Q: What does r2SCAN with HSE06 band edges give for interstitial H in calcium ferrite-type MgAl2O4 (Pnma) (in the growth that favours it most)?
A: The E_form (E_F at midgap) is 2.65 eV.

Q: What does r2SCAN with HSE06 band edges give for a vacancy on the arsenic sublattice in MgAs4 (P4_12_12, #92) (Wyckoff position 8b at (0.02, 0.9, 0.13), most favourable chemical potential limit for the defect) (remark: further charges may be stable)?
A: The E_form (E_F at midgap) is 1.34 eV.

Task: estimate the r2SCAN with HSE06 band edges result for N on S's site in 6H-ZnS (P63mc) (site 2b at 1/3 2/3 0.29, in the growth that favours it most) (remark: further charges may be stable).
Answer: E_form (E_F at midgap) 1.46 eV

Q: What does r2SCAN+rVV10 with HSE06 band edges give for indium replacing cadmium in Cd4Te3Se (P-43m, #215) (defect formation energy minimized over growth conditions)?
A: The E_form (E_F at midgap) is -0.13 eV.